DFT results

formula & symmetry & functional & L* value & CIELAB a* & yellowness (b*) & chroma C* \\
\hline
La2Pd6BAs & R-3m & r²SCAN & 76 & -1 & 9 & 9 \\
As2PdTi6 & P-62m, no. 189 & r²SCAN & 79 & 2 & 4 & 5 \\
AgGa4La2Pd3 & P-4m2, no. 115 & r²SCAN & 82 & 1 & 10 & 10 \\
V2Fe3Rh3 & Pmmm & r²SCAN & 85 & -2 & -1 & 2 \\
GaInLa & P3m1, no. 156 & r²SCAN & 74 & -1 & -1 & 1 \\
AlAu6Cu5 & P2/m, no. 10 & r²SCAN & 85 & 2 & 13 & 14 \\
AuBa2F2Te2 & P-4m2, no. 115 & r²SCAN+rVV10 & 48 & 2 & -13 & 13 \\
BBaPRu2 & I4mm, no. 107 & r²SCAN & 68 & 1 & -1 & 1 \\
Mg6PdIn5 & Cmmm & r²SCAN & 91 & -3 & 0.00 & 3 \\
PtSnSr & C2/m, no. 12 & r²SCAN & 75 & 0.00 & 10 & 10 \\
Mg4Pd3Sn8 & P-4m2 & r²SCAN & 87 & 0.00 & 1 & 1 \\
BaIn3Pd & Cmcm, no. 63 & r²SCAN & 79 & 5 & 10 & 12 \\
CaLa4Se5 & I4/m & r²SCAN+rVV10 & 51 & -8 & 20 & 21 \\
LaNi2Sn2 & I4/mmm & r²SCAN & 70 & -3 & 6 & 7 \\
ScCoCuGa & F-43m & r²SCAN & 73 & 5 & 3 & 6 \\
NbSnTe2 & P-6m2, no. 187 & r²SCAN+rVV10 & 72 & 3 & 2 & 4 \\
InPd3Ti & C2/m, no. 12 & r²SCAN & 80 & -1 & 2 & 2 \\
ZrRhPdIn & F-43m & r²SCAN & 72 & -1 & -5 & 5 \\
AuLa2Rh & Amm2, no. 38 & r²SCAN & 77 & 2 & 3 & 3 \\
Cu3Ni & Cmmm, no. 65 & r²SCAN & 86 & 0.00 & 5 & 5 \\
Ba6IrPt2 & R-3 & r²SCAN & 67 & 2 & 11 & 11 \\
AgPd2Ti & P4/mmm, no. 123 & r²SCAN & 78 & 3 & 3 & 5 \\
Ge3Ta2Zr3 & P63/mcm, no. 193 & r²SCAN & 78 & 0.00 & 3 & 3 \\
As8AuPd3 & R-3, no. 148 & r²SCAN & 81 & 0.00 & 0.00 & 1 \\